Simulation summary

Compound	Symmetry	System	Functional	Result
Mg3Ir2H6	P-3m1, No. 164	-	DFT (r2SCAN)	calculated E_g 0.6 eV
vanadium antimonate (VSbO4)	C2/c, No. 15	-	G₀W₀@r2SCAN	minimum direct gap from r²SCAN-based G₀W₀ 3.24 eV; E_g,dir − E_g (G0W0 on r2SCAN) 0.03 eV
Li4H3	R3m, No. 160	-	rev-vdW-DF2	calculated density 0.76 g/cc; formation energy with respect to competing phases 41 meV atom⁻¹; density of states at the Fermi energy 0.07 per eV per atom
Mg3NiC4	Immm	-	DFT (r2SCAN)	D(E) averaged from about 0.2 eV below to about 0.2 eV above E_F 0.296 states/eV per atom
IrSi2	Fm-3m, No. 225	-	anisotropic Eliashberg theory in PBEsol	T_c obtained by solving the anisotropic Eliashberg equations 3.7 K
CdZnSi2O6	P21/c	-	DFT (r2SCAN)	calculated density 4.89 g/cc; cohesive energy (E_coh) 5.30 eV atom⁻¹
CdAu5	F-43m, No. 216	-	DFT (PBEsol)	D(E) averaged from about 0.2 eV below to about 0.2 eV above E_F 0.252 states/eV per atom; G_H 24.12 GPa; Hill-averaged Young's modulus 68.34 GPa; C11 153.4 GPa; C12 128.1 GPa; C44 37.12 GPa
lithium arsenide (Li3As)	P6_3/mmc, No. 194	+3% uniaxial strain along [0001]	GW (G₀W₀@PBE)	calculated minimum direct energy gap 2.344 eV